Simulation summary

MnLa3SrLiO8 (Amm2) was studied in r2SCAN+U, where its magnetic moment equals 0.00 μB per formula unit.
Sn2Mn5Ta3 (R-3m) was studied in r²SCAN, where its net magnetic moment equals 11.20 μB/formula unit.
Re3IrLi4O8F16 (Pmm2) was studied in r2SCAN+rVV10 (remark: the magnetic order is undecided), where its magnetic moment equals 2.00 μB/formula unit.
Within r²SCAN, MoMn3B4 (Pm) is found to have a magnetic moment of 7.50 μB/formula unit.
Within r2SCAN+U, VSiO4 (Cmcm) is found to have a total magnetic moment of 0.00 μB per formula unit.
Hf3Te2 (I4/mmm) was studied in optB86b-vdW, where its magnetic moment equals 0.00 μB/formula unit.
Within HSE, InSiS3 (P-31m) is found to have a net magnetic moment of 0.00 μB per formula unit.
CsFeC2O6 (R-3c) was studied in r²SCAN, where its magnetic moment per formula unit equals 0.00 μB.